Simulation summary

According to Boltzmann equation in r²SCAN, AlGeO3 (P-31m) has a proportion of κ_L due to wave-like phonon tunnelling at 300 K (Boltzmann equation, r2SCAN) of 1.26 %, a highest-to-lowest directional ratio of lattice thermal conductivity κ_l at 300 K obtained by solving the BTE with r2SCAN force constants of 1.53, a minimum over directions of the lattice thermal conductivity κ_l at 300 K from r2SCAN Boltzmann transport of 33.17 W/(m K), an average phonon linewidth-to-frequency ratio at 300 K from the Boltzmann transport equation with r2SCAN of 0.59 % and an avg. lattice thermal conductivity (LTC) at 300 K with the r2SCAN meta-GGA of 44.8 W/(m K).
According to Boltzmann equation in r²SCAN, wurtzite-derived cadmium germanium nitride has a proportion of κ_L due to wave-like phonon tunnelling at 300 K (Boltzmann equation, r2SCAN) of 0.51 %, a highest-to-lowest directional ratio of lattice thermal conductivity κ_l at 300 K obtained by solving the BTE with r2SCAN force constants of 1.17, a minimum over directions of the lattice thermal conductivity κ_l at 300 K from r2SCAN Boltzmann transport of 23.39 W/(m K), an average phonon linewidth-to-frequency ratio at 300 K from the Boltzmann transport equation with r2SCAN of 0.74 % and an avg. lattice thermal conductivity (LTC) at 300 K with the r2SCAN meta-GGA of 26.1 W/(m K).
At the Boltzmann equation in r²SCAN+rVV10 level, HfSe₂ (hafnium diselenide) (P3̄m1, no. 164) shows a proportion of κ_L due to wave-like phonon tunnelling at 300 K (Boltzmann equation, r2SCAN) of 0.85 %, a highest-to-lowest directional ratio of lattice thermal conductivity κ_l at 300 K obtained by solving the BTE with r2SCAN force constants of 5.25, a minimum over directions of the lattice thermal conductivity κ_l at 300 K from r2SCAN Boltzmann transport of 2.16 W/(m K), an average phonon linewidth-to-frequency ratio at 300 K from the Boltzmann transport equation with r2SCAN of 2.76 % and a r²SCAN+rVV10 κ_l,avg at T = 300 K of 8.29 W/(m K).
At the Boltzmann equation in r²SCAN level, Tb₇Cu₃Te₁₂ (P1, no. 1) shows a proportion of κ_L due to wave-like phonon tunnelling at 300 K (Boltzmann equation, r2SCAN) of 11.95 %, a highest-to-lowest directional ratio of lattice thermal conductivity κ_l at 300 K obtained by solving the BTE with r2SCAN force constants of 1.88, a minimum over directions of the lattice thermal conductivity κ_l at 300 K from r2SCAN Boltzmann transport of 0.84 W/(m K), an average phonon linewidth-to-frequency ratio at 300 K from the Boltzmann transport equation with r2SCAN of 2.41 % and an avg. lattice thermal conductivity (LTC) at 300 K with the r2SCAN meta-GGA of 1.33 W/(m K).
According to Boltzmann equation in r²SCAN, Cu₂GaBS₄ (I4̄, no. 82) has a proportion of κ_L due to wave-like phonon tunnelling at 300 K (Boltzmann equation, r2SCAN) of 1.73 %, a κ_ph anisotropy (most conductive over least conductive direction) at T = 300 K in r2SCAN of 1.06, a lattice thermal conductivity along the least conductive direction at 300 K (r2SCAN) of 6.73 W/(m K), an average frequency-normalised phonon broadening at 300 K at the r2SCAN level of 1.9 % and a lattice thermal conductivity (κ_xx + κ_yy + κ_zz)/3 at 300 K (r2SCAN, BTE) of 6.87 W/(m K).